Computed values

Ag3RuF6 (space group P21/c) / r²SCAN / field gradient Vzz (Ru) -21.6 ×10²¹ V/m² / field gradient's asymmetry (Ru) 0.02 / quadrupole coupling size (Ru) 241 MHz / highest NQR line (Ru) 72.2 MHz
Ti12NbSn3 (space group Pmmm) / r²SCAN / field gradient Vzz (Nb) 6.68 ×10²¹ V/m² / field gradient's asymmetry (Nb) 0.43 / quadrupole coupling size (Nb) 51.7 MHz / highest NQR line (Nb) 8.49 MHz
Sr2CaSe3 (space group P-3m1) / r²SCAN+rVV10 / field gradient Vzz (Sr) -0.53 ×10²¹ V/m² / field gradient's asymmetry (Sr) 0.00 / quadrupole coupling size (Sr) 3.88 MHz / highest NQR line (Sr) 0.647 MHz / field gradient Vzz (Ca) 0.38 ×10²¹ V/m² / field gradient's asymmetry (Ca) 0.00
Cu2FeS4Sn (space group P-42m) / r²SCAN / field gradient Vzz (Cu) -0.64 ×10²¹ V/m² / quadrupole coupling size (Cu) 3.41 MHz / highest NQR line (Cu) 1.71 MHz / field gradient Vzz (Fe) -12.5 ×10²¹ V/m² / field gradient's asymmetry (Fe) 0.00
Cr2FeO8Tl (space group C2/m) / r²SCAN+U / field gradient Vzz (Tl) -10.7 ×10²¹ V/m² / field gradient's asymmetry (Tl) 0.13 / field gradient Vzz (Fe) 0.34 ×10²¹ V/m² / field gradient's asymmetry (Fe) 0.30 / field gradient Vzz (Cr) 0.86 ×10²¹ V/m² / field gradient's asymmetry (Cr) 0.88
CsLuS3Zn (space group Cmcm) / r²SCAN+rVV10 / field gradient Vzz (Cs) 7.67 ×10²¹ V/m² / field gradient's asymmetry (Cs) 0.39 / quadrupole coupling size (Cs) 0.636 MHz / highest NQR line (Cs) 0.134 MHz / field gradient Vzz (Lu) 8.67 ×10²¹ V/m² / field gradient's asymmetry (Lu) 0.40
Na4Ga3Ge3O12Cl (space group P-43n) / r²SCAN / field gradient Vzz (Na) -0.199 ×10²¹ V/m² / field gradient's asymmetry (Na) 0.00 / quadrupole coupling size (Na) 0.501 MHz / highest NQR line (Na) 0.251 MHz / field gradient Vzz (Ga) -0.47 ×10²¹ V/m² / field gradient's asymmetry (Ga) 0.00
RhIr (space group C2/m) / r²SCAN / field gradient Vzz (Rh) 0.90 ×10²¹ V/m² / field gradient's asymmetry (Rh) 0.43
CdFrLiS2 (space group I-4m2) / r²SCAN+rVV10 / field gradient Vzz (Fr) -4.00 ×10²¹ V/m² / field gradient's asymmetry (Fr) 0.00 / field gradient Vzz (Li) -0.021 ×10²¹ V/m² / field gradient's asymmetry (Li) 0.00 / quadrupole coupling size (Li) 0.021 MHz / highest NQR line (Li) 0.010 MHz
GeMgRu (space group P4/nmm) / r²SCAN / field gradient Vzz (Mg) -1.52 ×10²¹ V/m² / field gradient's asymmetry (Mg) 0.00 / quadrupole coupling size (Mg) 7.30 MHz / highest NQR line (Mg) 2.19 MHz / field gradient Vzz (Ru) 5.80 ×10²¹ V/m² / field gradient's asymmetry (Ru) 0.00
Ga3RhScSn2Y2 (space group Amm2) / r²SCAN / field gradient Vzz (Y) 1.99 ×10²¹ V/m² / field gradient's asymmetry (Y) 0.45 / field gradient Vzz (Sc) 0.76 ×10²¹ V/m² / field gradient's asymmetry (Sc) 0.19 / quadrupole coupling size (Sc) 4.07 MHz / highest NQR line (Sc) 0.869 MHz
La2FeSn2 (space group C2/m) / r²SCAN / field gradient Vzz (Fe) 2.31 ×10²¹ V/m² / field gradient's asymmetry (Fe) 0.32